monoclinic MgBeZn₂Te₄ (No. 6) was studied in vdW-DF3-opt1 (remark: doubtful: it includes the strain energy of another functional's geometry), where its energy of mixing ΔE_mix (reference states: BeZnTe₂ and MgZnTe₂, both in space group Pmn21) equals 16.14 meV/atom.